formula; space group; functional; colour parameter L*; a*; CIE b*; CIELAB chroma
C18H16IS8; P-1; r2SCAN+rVV10; 47; -1; -3; 3
Sr-Mg-Pt compound SrMg2Pt3; P6/mmm; r²SCAN; 80; 10; 6; 12
La-Au-Zn-Al compound La2Au4ZnAl3; P-4m2; r²SCAN; 79; -2; 3; 3
SrPd2Zn3; P6/mmm; r²SCAN; 87; -6; 23; 24
Sr2Rh4GeAs3; P-4m2; r²SCAN; 76; 0.00; 8; 8
Zr3Al3N (zirconium aluminum nitride); Fd-3m; r²SCAN; 73; 0.00; 0.00; 1
Y3AgN (yttrium silver nitride); Imma; r²SCAN; 68; 0.00; -1; 1
Pd6InO8 (palladium indium oxide); Fm-3m; r²SCAN; 64; -1; 3; 3